crystal & space group & system & experiment & method & remark & result \\
\hline
Br$_2$Cl$_2$Te & I-42m & - & - & DFT-HSE06 & - & calculated band gap 3.6 eV \\
O$_2$Sn & P3$_1$21 & - & O2Sn (P42/mnm): band gap 3.5 eV (n-type electrode) & DFT-PBE & - & calculated band gap 1.6 eV \\
Mo$_2$W & Fmmm & (001) slab, slab thickness = 20.2 Å & - & LDA (VWN) & - & density of states within about 0.2 eV of the Fermi level 0.742 states/eV per atom \\
NaNbS2 & P63/mmc & temperature: 300 & - & DFT-r2SCAN & - & lattice thermal conductivity in its best direction at 300 K by the Boltzmann equation in r2SCAN 14.79 W/(m K); lattice thermal conductivity in r2SCAN at 300 K in the worst direction 4.80 W/(m K); ratio of the lattice thermal conductivity in r2SCAN at 300 K in the best direction to that in the worst 3.1; mean lattice thermal conductivity with one isotope of each element at 300 K by the Boltzmann equation in r2SCAN 11.51 W/(m K); mean width of the phonons, as a share of their frequency, in r2SCAN at 300 K 1.0 %; share of the lattice thermal conductivity that is tunnelling between modes at 300 K by the Boltzmann equation in r2SCAN 2 % \\
H$_6$V$_2$Zr & I4/mmm & - & - & DFT-r2SCAN & - & largest atomic moment 1.31 μB; magnetisation 0.00 T; size of the spin polarisation at Fermi level 0.0 %; lead of parallel spins over the best other order -150 meV per magnetic atom \\
B2NAs & P-4m2 & +1% biaxial strain in the (100) plane & - & DFT-r2SCAN & - & energy relative to the unstrained cell 2.997 meV/atom; mean in-plane stress, positive in tension 5.199 GPa \\
N$_5$NbTi$_2$Zr$_2$ & Immm & - & - & DFT-r2SCAN & - & density of states within about 0.2 eV of the Fermi level 0.391 states/eV per atom \\
C$_4$Hf$_3$Ti & Pm-3m & - & - & DFT-PBE & - & volume 12 Å³ per atom \\
D022 Al$_3$Ta & I4/mmm & ε$_{biax}$ = -2.4% in the (110) plane & - & EAM (force field) & without LO-TO splitting & highest zone-center phonon 314 cm⁻¹ \\
BSiW$_2$ & P-6m2 & at the lattice parameters of W$_2$CSi & - & WC & - & calculated band gap 0.0 eV \\
NbS$_2$Se$_2$Sn & Cm & ultrathin sheet, 2L & - & PBE+D3(BJ) & - & cleavage energy 0.5 J/m² \\
CsGaO$_6$Pb$_2$ & C2/m & - & - & DFT-HSE06 & - & calculated band gap 2.9 eV \\
rhombohedral LiCo(CO3)2 & R-3 & - & - & r2SCAN+U & - & volume 9 Å³ per atom \\
GaN$_2$Y & P3m1 & ε$_{biax}$ = -3% in the (0001) plane & - & DFT-PBEsol & - & bulk modulus 145 GPa \\
Bi$_3$Cl$_2$IS & C2/m & - & - & DFT-HSE06 & - & calculated least direct gap 0.95 eV \\
Ge$_3$Ir$_2$Zn & Pn-3m & - & - & DFT-r2SCAN & - & density 10.91 g/cm³; energy above competing phases 88 meV/atom; cohesive energy 4.76 eV/atom; states at Fermi level 0.45 per eV per atom \\